Calculated properties

## Cl5CuTe [No. 85]
phonons at Γ and the response to a field (r²SCAN+U+rVV10) results
total (electronic + ionic) dielectric constant passed to AMSET: 9.8
effective polar optical phonon energy ħω_po: 25 meV